DFT results

formula  space group  functional  energy above hull (E_hull) [meV atom⁻¹]  energy of cohesion [eV per atom]  electronic density of states at the Fermi level N(EF) [per eV per atom]  band-structure Sommerfeld coefficient γ_band [mJ/(mol K²)]  D_calc [g/cm^3]  heat of formation with spin-orbit effects included [eV per atom]
SnZr3CN  P-3m1, no. 164  r²SCAN  43  6.65  0.22  3.06  7.28  -1.195